Within DFT-r2SCAN, Cu8Ge2Si (Immm) is found to have a (ρλ)_max (worst transport axis) of 15.6 ×10⁻¹⁶ Ω m².